At the a dielectric-dependent hybrid + spin-orbit coupling level, PbTiO3/BaTiO3 on PbTiO3(001) shows a hole barrier from the first layer into the second of 0.841 eV, a computed first layer's gap of 2.467 eV and a computed second layer's gap of 3.198 eV. At the a dielectric-dependent hybrid + spin-orbit coupling level, the Ba<sub>x</sub>Ca<sub>1−x</sub>SnO<sub>3</sub> (x = 0.5)/Ca<sub>x</sub>Pb<sub>1−x</sub>SnO<sub>3</sub> (x = 0.5) heterojunction, strained to LaInO<sub>3</sub> (001) shows a hole barrier from the first layer into the second of -1.137 eV, a computed first layer's gap of 3.691 eV and a computed second layer's gap of 3.106 eV. At the HSE06 + spin-orbit coupling level, the In<sub>0.1875</sub>Al<sub>0.625</sub>Ga<sub>0.1875</sub>N/Al<sub>x</sub>Ga<sub>1−x</sub>N (x = 0.5625) heterojunction, strained to GaN (10−10) (remark: this method failed a lab check: barrier for holes) shows a hole barrier from the first layer into the second of 0.042 eV. At the a dielectric-dependent hybrid + spin-orbit coupling level, the KTaO<sub>3</sub>/KNb<sub>x</sub>Sb<sub>1−x</sub>O<sub>3</sub> (x = 0.75) heterojunction, strained to KNb<sub>0.75</sub>Sb<sub>0.25</sub>O<sub>3</sub> (001) shows a hole barrier from the first layer into the second of -0.00157 eV, a computed first layer's gap of 3.78 eV and a computed second layer's gap of 3.20 eV. According to HSE06 + spin-orbit coupling, the ZnSe/Al<sub>x</sub>Ga<sub>1−x</sub>As (x = 0.9375) heterojunction, strained to Al<sub>0.9375</sub>Ga<sub>0.0625</sub>As (110) has a hole barrier from the first layer into the second of -0.528 eV, a computed first layer's gap of 2.295 eV and a computed second layer's gap of 1.989 eV. At the HSE06 + spin-orbit coupling level, ZnO/Mg0.125Cd0.25Zn0.625O on ZnO(10−10) (remark: this method failed a lab check: barrier for holes) shows a hole barrier from the first layer into the second of -0.0345 eV. At the a dielectric-dependent hybrid + spin-orbit coupling level, La0.5Bi0.5Al0.25Sc0.75O3/NaNbO3 on NaNbO3(001) shows a hole barrier from the first layer into the second of 0.912 eV, a computed first layer's gap of 3.59 eV and a computed second layer's gap of 3.53 eV. According to a dielectric-dependent hybrid + spin-orbit coupling, the LaScO<sub>3</sub>/LaAl<sub>x</sub>In<sub>1−x</sub>O<sub>3</sub> (x = 0.25) heterojunction, strained to LaAl<sub>0.25</sub>In<sub>0.75</sub>O<sub>3</sub> (001) has a hole barrier from the first layer into the second of -0.180 eV, a computed first layer's gap of 6.175 eV and a computed second layer's gap of 5.284 eV. According to a dielectric-dependent hybrid + spin-orbit coupling, the β-(Al<sub>x</sub>In<sub>1−x</sub>)<sub>2</sub>O<sub>3</sub> (x = 0.75)/β-AlIn<sub>x</sub>Ga<sub>1−x</sub>O<sub>3</sub> (x = 0.25) heterojunction, strained to β-AlIn<sub>0.25</sub>Ga<sub>0.75</sub>O<sub>3</sub> (010) (remark: this method failed a lab check: barrier for holes) has a hole barrier from the first layer into the second of -0.172 eV. According to HSE06 + spin-orbit coupling, the Al<sub>0.4375</sub>Ga<sub>0.5625</sub>As<sub>0.75</sub>P<sub>0.25</sub>/In<sub>x</sub>Al<sub>1−x</sub>P (x = 0.4375) heterojunction, strained to GaAs (001) has a hole barrier from the first layer into the second of 0.479 eV, a computed first layer's gap of 1.894 eV and a computed second layer's gap of 2.177 eV. At the HSE06 + spin-orbit coupling level, Al0.75Ga0.25N/Al0.375Ga0.625N on AlN(0001) (remark: this method failed a lab check: barrier for holes) shows a hole barrier from the first layer into the second of -0.397 eV. At the a dielectric-dependent hybrid + spin-orbit coupling level, the K<sub>x</sub>Ag<sub>1−x</sub>NbO<sub>3</sub> (x = 0.5)/PbHf<sub>x</sub>Sn<sub>1−x</sub>O<sub>3</sub> (x = 0.25) heterojunction, strained to KTaO<sub>3</sub> (001) shows a hole barrier from the first layer into the second of -0.218 eV, a computed first layer's gap of 2.712 eV and a computed second layer's gap of 3.350 eV. At the HSE06 + spin-orbit coupling level, the Cd<sub>0.0625</sub>Mg<sub>0.9375</sub>Se<sub>0.9375</sub>Te<sub>0.0625</sub>/InP heterojunction, strained to InP (110) shows a hole barrier from the first layer into the second of -1.045 eV, a computed first layer's gap of 3.075 eV and a computed second layer's gap of 1.384 eV. According to a dielectric-dependent hybrid + spin-orbit coupling, the β-Al<sub>0.25</sub>In<sub>0.5</sub>Ga<sub>1.25</sub>O<sub>3</sub>/β-(In<sub>x</sub>Ga<sub>1−x</sub>)<sub>2</sub>O<sub>3</sub> (x = 0.125) heterojunction, strained to β-In<sub>0.25</sub>Ga<sub>1.75</sub>O<sub>3</sub> (001) (remark: this method failed a lab check: barrier for holes) has a hole barrier from the first layer into the second of 0.137 eV. According to HSE06 + spin-orbit coupling, the CdS<sub>1−x</sub>Se<sub>x</sub> (x = 0.5)/In<sub>0.5</sub>Al<sub>0.5</sub>As<sub>0.6875</sub>Sb<sub>0.3125</sub> heterojunction, strained to GaSb (110) has a hole barrier from the first layer into the second of -1.154 eV, a computed first layer's gap of 1.544 eV and a computed second layer's gap of 0.806 eV. According to a dielectric-dependent hybrid + spin-orbit coupling, the LaGa<sub>x</sub>Sc<sub>1−x</sub>O<sub>3</sub> (x = 0.75)/Ba<sub>x</sub>Sr<sub>1−x</sub>TiO<sub>3</sub> (x = 0.5) heterojunction, strained to SrTiO<sub>3</sub> (001) has a hole barrier from the first layer into the second of -0.328 eV, a computed first layer's gap of 6.551 eV and a computed second layer's gap of 3.300 eV. At the a dielectric-dependent hybrid + spin-orbit coupling level, the SrZrO<sub>3</sub>/Sr<sub>0.5</sub>Ca<sub>0.5</sub>Zr<sub>0.5</sub>Hf<sub>0.5</sub>O<sub>3</sub> heterojunction, strained to SrZrO<sub>3</sub> (001) shows a hole barrier from the first layer into the second of -0.038 eV, a computed first layer's gap of 5.925 eV and a computed second layer's gap of 6.181 eV. At the a dielectric-dependent hybrid + spin-orbit coupling level, the SrHfO<sub>3</sub>/SrZrO<sub>3</sub> heterojunction, strained to SrHfO<sub>3</sub> (001) shows a hole barrier from the first layer into the second of 0.016 eV, a computed first layer's gap of 6.437 eV and a computed second layer's gap of 5.917 eV. At the a dielectric-dependent hybrid + spin-orbit coupling level, the AgTa<sub>x</sub>Nb<sub>1−x</sub>O<sub>3</sub> (x = 0.25)/KTa<sub>x</sub>Nb<sub>1−x</sub>O<sub>3</sub> (x = 0.5) heterojunction, strained to KTa<sub>0.5</sub>Nb<sub>0.5</sub>O<sub>3</sub> (001) shows a hole barrier from the first layer into the second of 0.683 eV, a computed first layer's gap of 2.385 eV and a computed second layer's gap of 3.288 eV. According to a dielectric-dependent hybrid + spin-orbit coupling, the β-(Al<sub>x</sub>Ga<sub>1−x</sub>)<sub>2</sub>O<sub>3</sub> (x = 0.375)/β-(Al<sub>x</sub>Ga<sub>1−x</sub>)<sub>2</sub>O<sub>3</sub> (x = 0.75) heterojunction, strained to β-Al<sub>1.5</sub>Ga<sub>0.5</sub>O<sub>3</sub> (010) (remark: this method failed a lab check: barrier for holes) has a hole barrier from the first layer into the second of 0.151 eV. At the HSE06 + spin-orbit coupling level, InAs/ZnSe0.0625Te0.9375 on InAs(110) shows a hole barrier from the first layer into the second of 0.144 eV, a computed first layer's gap of 0.300 eV and a computed second layer's gap of 1.873 eV. At the a dielectric-dependent hybrid + spin-orbit coupling level, BiAl0.75Y0.25O3/LaScO3 on KNb0.5Sb0.5O3(001) shows a hole barrier from the first layer into the second of 0.440 eV, a computed first layer's gap of 3.488 eV and a computed second layer's gap of 6.204 eV. At the a dielectric-dependent hybrid + spin-orbit coupling level, the Sr<sub>0.5</sub>Pb<sub>0.5</sub>Zr<sub>0.75</sub>Ti<sub>0.25</sub>O<sub>3</sub>/AgTaO<sub>3</sub> heterojunction, strained to NdScO<sub>3</sub> (001) shows a hole barrier from the first layer into the second of 0.375 eV, a computed first layer's gap of 3.403 eV and a computed second layer's gap of 3.193 eV. At the HSE06 + spin-orbit coupling level, Si0.03125Ge0.96875/In0.1875Al0.8125As0.9375Sb0.0625 on Ge(110) shows a hole barrier from the first layer into the second of 0.834 eV, a computed first layer's gap of 0.724 eV and a computed second layer's gap of 1.52 eV. At the HSE06 + spin-orbit coupling level, Mg0.25Zn0.75O/Mg0.125Zn0.875O on GaN(0001) (remark: this method failed a lab check: barrier for holes) shows a hole barrier from the first layer into the second of -0.108 eV. At the HSE06 + spin-orbit coupling level, the AlN/In<sub>0.1875</sub>Al<sub>0.5</sub>Ga<sub>0.3125</sub>N heterojunction, strained to GaN (0001) (remark: this method failed a lab check: barrier for holes) shows a hole barrier from the first layer into the second of -0.383 eV. According to HSE06 + spin-orbit coupling, the Ge/In<sub>x</sub>Al<sub>1−x</sub>As (x = 0.0625) heterojunction, strained to GaAs (110) has a hole barrier from the first layer into the second of 1.156 eV, a computed first layer's gap of 0.711 eV and a computed second layer's gap of 1.897 eV. At the a dielectric-dependent hybrid + spin-orbit coupling level, the β-(Al<sub>x</sub>Ga<sub>1−x</sub>)<sub>2</sub>O<sub>3</sub> (x = 0.125)/β-Ga<sub>2</sub>O<sub>3</sub> heterojunction, strained to β-Al<sub>0.5</sub>Ga<sub>1.5</sub>O<sub>3</sub> (001) (remark: this method failed a lab check: barrier for holes) shows a hole barrier from the first layer into the second of -0.013 eV. According to HSE06 + spin-orbit coupling, the Ge/Al<sub>x</sub>Ga<sub>1−x</sub>As (x = 0.125) heterojunction, strained to GaAs (110) has a hole barrier from the first layer into the second of 0.674 eV, a computed first layer's gap of 0.711 eV and a computed second layer's gap of 1.44 eV. At the HSE06 + spin-orbit coupling level, the Si<sub>0.59375</sub>Ge<sub>0.28125</sub>Sn<sub>0.125</sub>/Ge heterojunction, strained to Ge (001) shows a hole barrier from the first layer into the second of -0.295 eV, a computed first layer's gap of 0.761 eV and a computed second layer's gap of 0.716 eV. According to a dielectric-dependent hybrid + spin-orbit coupling, the β-Ga<sub>2</sub>O<sub>3</sub>/β-Al<sub>0.25</sub>In<sub>0.25</sub>Ga<sub>1.5</sub>O<sub>3</sub> heterojunction, strained to β-Ga<sub>2</sub>O<sub>3</sub> (−201) (remark: this method failed a lab check: barrier for holes) has a hole barrier from the first layer into the second of -0.0981 eV.